tetragonal TiPt<sub>9</sub>Al<sub>2</sub> [P4/mmm] was studied in r2SCAN meta-GGA, where its V/N equals 15 Å3/atom.